Simulation summary

When rhombohedral Ti8O13 (space group R-3, no. 148) is calculated with GW (G0W0@r²SCAN), the quasiparticle weight at the valence band maximum is 0.59 and the quasiparticle renormalization factor Z at the CBM is 0.61.